1. La2Pt2In [P4/mbm]: r²SCAN per-atom electron population of the occupied In(5s) states 1.2, centroid of the occupied In 5s PDOS (EF = 0) -5.40 eV, per-atom electron population of the occupied In(5p) states 2.0, centroid of the occupied In 5p PDOS (EF = 0) -2.10 eV
2. BaLaPt2 [P4/mmm, #123]: r²SCAN per-atom electron population of the occupied Ba(5p) states 5.9, centroid of the occupied Ba 5p PDOS (EF = 0) -14.03 eV, per-atom electron population of the occupied La(5d) states 2.2, centroid of the occupied La 5d PDOS (EF = 0) -3.21 eV, per-atom electron population of the occupied La(4f) states 0.2, centroid of the occupied La 4f PDOS (EF = 0) -2.77 eV
3. ZrNbAl4 [F-43m, #216]: r²SCAN per-atom electron population of the occupied Zr(4d) states 3.2, centroid of the occupied Zr 4d PDOS (EF = 0) -2.24 eV, per-atom electron population of the occupied Nb(4d) states 4.5, centroid of the occupied Nb 4d PDOS (EF = 0) -2.05 eV, per-atom electron population of the occupied Al(3p) states 2.3, centroid of the occupied Al 3p PDOS (EF = 0) -4.28 eV
4. α-manganese sesquioxide [Pbca, #61]: r²SCAN+U per-atom electron population of the occupied Mn(3d) states 4.9, mean energy of the filled manganese 3d states measured from the valence band edge -4.35 eV, per-atom electron population of the occupied O(2p) states 5.1, mean energy of the filled oxygen 2p states measured from the valence band edge -4.39 eV
5. La6PtGa2 [P-62m]: r²SCAN per-atom electron population of the occupied La(5d) states 2.2, centroid of the occupied La 5d PDOS (EF = 0) -1.45 eV, per-atom electron population of the occupied La(4f) states 0.1, centroid of the occupied La 4f PDOS (EF = 0) -1.15 eV, per-atom electron population of the occupied Pt(5d) states 8.8, centroid of the occupied Pt 5d PDOS (EF = 0) -3.49 eV
6. BaIrAs [P213, #198]: r²SCAN+rVV10 per-atom electron population of the occupied Ba(5p) states 6.0, centroid of the occupied Ba 5p PDOS (EF = 0) -13.45 eV, per-atom electron population of the occupied Ir(5d) states 8.4, centroid of the occupied Ir 5d PDOS (EF = 0) -2.38 eV, per-atom electron population of the occupied As(4s) states 1.7, centroid of the occupied As 4s PDOS (EF = 0) -11.48 eV
7. Ti4Ru3Rh [Pmmm, #47]: r²SCAN per-atom electron population of the occupied Ti(3d) states 2.7, centroid of the occupied Ti 3d PDOS (EF = 0) -3.00 eV, per-atom electron population of the occupied Ru(4d) states 7.4, centroid of the occupied Ru 4d PDOS (EF = 0) -3.30 eV, per-atom electron population of the occupied Rh(4d) states 8.3, centroid of the occupied Rh 4d PDOS (EF = 0) -3.80 eV
8. FeRhIr2 [P4/mmm, #123]: r²SCAN per-atom electron population of the occupied Fe(3d) states 6.5, centroid of the occupied Fe 3d PDOS (EF = 0) -3.57 eV, per-atom electron population of the occupied Rh(4d) states 8.1, centroid of the occupied Rh 4d PDOS (EF = 0) -3.24 eV, per-atom electron population of the occupied Ir(5d) states 7.9, centroid of the occupied Ir 5d PDOS (EF = 0) -3.56 eV
9. SrCu4Sb2 [R-3m, #166]: r²SCAN per-atom electron population of the occupied Cu(3d) states 9.8, centroid of the occupied Cu 3d PDOS (EF = 0) -3.21 eV, per-atom electron population of the occupied Sb(5s) states 1.7, centroid of the occupied Sb 5s PDOS (EF = 0) -10.12 eV, per-atom electron population of the occupied Sb(5p) states 4.4, centroid of the occupied Sb 5p PDOS (EF = 0) -3.49 eV
10. LaFeO4 [I41/amd]: r²SCAN+U per-atom electron population of the occupied O(2p) states 4.7, mean energy of the filled oxygen 2p states measured from the valence band edge -2.93 eV
11. half-Heusler VRuSb: r²SCAN per-atom electron population of the occupied V(3d) states 3.8, mean energy of the filled vanadium 3d states measured from the valence band edge -1.45 eV, per-atom electron population of the occupied Ru(4d) states 7.6, mean energy of the filled ruthenium 4d states measured from the valence band edge -2.48 eV, per-atom electron population of the occupied Sb(5s) states 1.5, mean energy of the filled antimony 5s states measured from the valence band edge -10.05 eV
12. C5H5Br2N [Pca21, #29]: r²SCAN+rVV10 per-atom electron population of the occupied Br(4p) states 5.3, mean energy of the filled bromine 4p states measured from the valence band edge -1.32 eV
13. ZrAl4C4 [P-3m1]: r²SCAN per-atom electron population of the occupied Zr(4d) states 2.7, per-atom electron population of the occupied Al(3p) states 1.5, per-atom electron population of the occupied C(2p) states 3.8, centroid of the occupied C 2p PDOS (EF = 0) -2.82 eV
14. BaYBS4 [P21/m]: r²SCAN per-atom electron population of the occupied Ba(5p) states 6.0, mean energy of the filled barium 5p states measured from the valence band edge -12.59 eV, per-atom electron population of the occupied Y(4d) states 1.7, per-atom electron population of the occupied B(2p) states 2.3, per-atom electron population of the occupied S(3p) states 4.8, mean energy of the filled sulfur 3p states measured from the valence band edge -2.43 eV
15. Cu4AuZn [P21/m]: r²SCAN per-atom electron population of the occupied Cu(3d) states 9.8, centroid of the occupied Cu 3d PDOS (EF = 0) -2.95 eV, per-atom electron population of the occupied Au(5d) states 9.7, centroid of the occupied Au 5d PDOS (EF = 0) -5.25 eV, per-atom electron population of the occupied Zn(3d) states 10, centroid of the occupied Zn 3d PDOS (EF = 0) -7.70 eV
16. KMnNpO6 [P312, #149]: r²SCAN+U per-atom electron population of the occupied K(3p) states 6.0, mean energy of the filled potassium 3p states measured from the valence band edge -11.02 eV, per-atom electron population of the occupied Mn(3d) states 4.8, mean energy of the filled manganese 3d states measured from the valence band edge -3.79 eV, per-atom electron population of the occupied Np(6d) states 1.7, mean energy of the filled neptunium 6d states measured from the valence band edge -3.72 eV
17. ScTa2Ru3 [P4/mmm]: r²SCAN per-atom electron population of the occupied Sc(3d) states 1.8, centroid of the occupied Sc 3d PDOS (EF = 0) -2.77 eV, per-atom electron population of the occupied Ta(5d) states 3.7, centroid of the occupied Ta 5d PDOS (EF = 0) -3.79 eV, per-atom electron population of the occupied Ru(4d) states 7.4, centroid of the occupied Ru 4d PDOS (EF = 0) -3.41 eV
18. ordered Cs2Te0.8Se0.2 [I4/m, #87]: r²SCAN+rVV10 per-atom electron population of the occupied Se(4p) states 5.4, mean energy of the filled selenium 4p states measured from the valence band edge -0.29 eV
19. KCdSbSe3 [P21/m, #11]: r²SCAN+rVV10 per-atom electron population of the occupied K(3p) states 6.0, mean energy of the filled potassium 3p states measured from the valence band edge -13.52 eV, per-atom electron population of the occupied Cd(4d) states 10, mean energy of the filled cadmium 4d states measured from the valence band edge -8.02 eV, per-atom electron population of the occupied Sb(5s) states 1.9, mean energy of the filled antimony 5s states measured from the valence band edge -7.92 eV
20. Ca3La2Pd4 [P21/c, #14]: r²SCAN per-atom electron population of the occupied La(5d) states 2.2, centroid of the occupied La 5d PDOS (EF = 0) -2.09 eV, per-atom electron population of the occupied La(4f) states 0.2, centroid of the occupied La 4f PDOS (EF = 0) -2.18 eV, per-atom electron population of the occupied Pd(4d) states 9.5, centroid of the occupied Pd 4d PDOS (EF = 0) -3.17 eV
21. SrPt2P2 [P4/nmm]: r²SCAN per-atom electron population of the occupied Pt(5d) states 9.0, centroid of the occupied Pt 5d PDOS (EF = 0) -4.04 eV, per-atom electron population of the occupied P(3p) states 3.8, centroid of the occupied P 3p PDOS (EF = 0) -4.50 eV
22. Mg4RhZn3 [P4/mmm]: r²SCAN per-atom electron population of the occupied Rh(4d) states 9.0, centroid of the occupied Rh 4d PDOS (EF = 0) -2.16 eV, per-atom electron population of the occupied Zn(3d) states 10, centroid of the occupied Zn 3d PDOS (EF = 0) -7.70 eV
23. La2B8O15 [P2/c, #13]: r²SCAN per-atom electron population of the occupied O(2p) states 4.9, mean energy of the filled oxygen 2p states measured from the valence band edge -3.51 eV
24. In3UBr7 [P1]: r²SCAN+U per-atom electron population of the occupied Br(4p) states 5.3, mean energy of the filled bromine 4p states measured from the valence band edge -2.36 eV